{"compound": "Ba2ZnO2I2", "space_group": "C2/m", "method": "PET-MAD-S 1.6 (machine-learned potential)", "remark": "without LO-TO splitting", "highest optical phonon frequency at Γ [cm⁻¹]": 655}